Simulation summary

## BiRhGeO6 (space group #163)
DFT-r2SCAN results
B/G: 1.87
longitudinal wave speed c_L: 5.56 km/s
shear wave velocity: 3.10 km/s
average speed of sound: 3.45 km/s
characteristic Debye temperature Θ: 448 K
amorphous limit of the lattice thermal conductivity: 1.2 W/mK

## NaTbO2 (space group #141)
DFT-r2SCAN results
B/G: 1.72
longitudinal wave speed c_L: 5.42 km/s
shear wave velocity: 3.10 km/s
average speed of sound: 3.45 km/s
characteristic Debye temperature Θ: 428 K
amorphous limit of the lattice thermal conductivity: 1.1 W/mK

## CaMgB14 (space group #74)
DFT-r2SCAN results
B/G: 0.90
longitudinal wave speed c_L: 13.1 km/s
shear wave velocity: 8.75 km/s
average speed of sound: 9.56 km/s
characteristic Debye temperature Θ: 1415 K
amorphous limit of the lattice thermal conductivity: 4.2 W/mK

## Ca3Y3Si4 (space group #38)
DFT-r2SCAN results
remark: metallic, and in good metals electrons carry most of the heat
B/G: 1.35
longitudinal wave speed c_L: 6.08 km/s
shear wave velocity: 3.71 km/s
average speed of sound: 4.10 km/s
characteristic Debye temperature Θ: 419 K
amorphous limit of the lattice thermal conductivity: 0.89 W/mK

## RuRh6Pd (space group #123)
DFT-r2SCAN results
remark: metallic, and in good metals electrons carry most of the heat
B/G: 1.78
longitudinal wave speed c_L: 6.23 km/s
shear wave velocity: 3.53 km/s
average speed of sound: 3.93 km/s
characteristic Debye temperature Θ: 487 K
amorphous limit of the lattice thermal conductivity: 1.3 W/mK

## ErHg2 (space group #191)
DFT-r2SCAN results
remark: metallic, and in good metals electrons carry most of the heat
B/G: 2.29
longitudinal wave speed c_L: 3.00 km/s
shear wave velocity: 1.58 km/s
average speed of sound: 1.76 km/s
characteristic Debye temperature Θ: 184 K
amorphous limit of the lattice thermal conductivity: 0.42 W/mK

## Ti5TaSn2 (space group #139)
DFT-r2SCAN results
remark: metallic, and in good metals electrons carry most of the heat
B/G: 3.34
longitudinal wave speed c_L: 4.87 km/s
shear wave velocity: 2.25 km/s
average speed of sound: 2.54 km/s
characteristic Debye temperature Θ: 288 K
amorphous limit of the lattice thermal conductivity: 0.76 W/mK

## TeSe2 (space group C2)
r²SCAN+rVV10 results
B/G: 1.64
longitudinal wave speed c_L: 2.70 km/s
shear wave velocity: 1.56 km/s
average speed of sound: 1.73 km/s
characteristic Debye temperature Θ: 168 K
amorphous limit of the lattice thermal conductivity: 0.34 W/mK

## AgMgSnSe4 (space group #74)
r²SCAN+rVV10 results
remark: metallic, and in good metals electrons carry most of the heat
B/G: 2.94
longitudinal wave speed c_L: 3.45 km/s
shear wave velocity: 1.67 km/s
average speed of sound: 1.87 km/s
characteristic Debye temperature Θ: 194 K
amorphous limit of the lattice thermal conductivity: 0.46 W/mK

## ordered Zr0.5Ti0.5Fe2 (space group #216)
DFT-r2SCAN results
remark: metallic, and in good metals electrons carry most of the heat
B/G: 1.65
longitudinal wave speed c_L: 6.00 km/s
shear wave velocity: 3.47 km/s
average speed of sound: 3.85 km/s
characteristic Debye temperature Θ: 475 K
amorphous limit of the lattice thermal conductivity: 1.2 W/mK

## C9H8MgN2O6 (space group #9)
r²SCAN+rVV10 results
B/G: 2.25
longitudinal wave speed c_L: 4.45 km/s
shear wave velocity: 2.35 km/s
average speed of sound: 2.63 km/s
characteristic Debye temperature Θ: 370 K
amorphous limit of the lattice thermal conductivity: 1.1 W/mK

## Pd2Se3 (space group #167)
DFT-r2SCAN results
remark: metallic, and in good metals electrons carry most of the heat
B/G: 4.04
longitudinal wave speed c_L: 4.28 km/s
shear wave velocity: 1.85 km/s
average speed of sound: 2.09 km/s
characteristic Debye temperature Θ: 227 K
amorphous limit of the lattice thermal conductivity: 0.59 W/mK

## RbYSe4 (space group #125)
r²SCAN+rVV10 results
B/G: 1.68
longitudinal wave speed c_L: 3.86 km/s
shear wave velocity: 2.22 km/s
average speed of sound: 2.47 km/s
characteristic Debye temperature Θ: 243 K
amorphous limit of the lattice thermal conductivity: 0.50 W/mK

## Cu3MgCr8Se16 (space group #160)
DFT-r2SCAN results
remark: metallic, and in good metals electrons carry most of the heat
B/G: 2.86
longitudinal wave speed c_L: 4.54 km/s
shear wave velocity: 2.22 km/s
average speed of sound: 2.49 km/s
characteristic Debye temperature Θ: 271 K
amorphous limit of the lattice thermal conductivity: 0.67 W/mK

## YInMo2O8 (space group #164)
r²SCAN+U results
B/G: 2.48
longitudinal wave speed c_L: 3.72 km/s
shear wave velocity: 1.90 km/s
average speed of sound: 2.13 km/s
characteristic Debye temperature Θ: 237 K
amorphous limit of the lattice thermal conductivity: 0.58 W/mK

## CaCuP2O7 (space group #2)
DFT-r2SCAN results
B/G: 2.03
longitudinal wave speed c_L: 6.31 km/s
shear wave velocity: 3.44 km/s
average speed of sound: 3.84 km/s
characteristic Debye temperature Θ: 504 K
amorphous limit of the lattice thermal conductivity: 1.4 W/mK